TaW on amorphous Al2O3 | r2SCAN (remark: a learned potential made the glass) | workfunction of the detached gate metal 4.098 eV | work of separation W_sep without relaxation 2.914 J/m2